DFT results

InSbO$_{3}$ (space group R3m) by DD-PBE0 → calculated bandgap energy 4.9 eV